{"compound": "Fe7 N2 Sn1", "space_group": "I-42m, tetragonal", "method": "r2SCAN", "unit cell volume (Z = 2) [Å³]": 231.4}